Calculations on the (100) surface of Mn11Sn8 (space group Pnma) with RPBE yield a ΔE_ads of undissociated N2 at the RPBE level of -0.52 eV.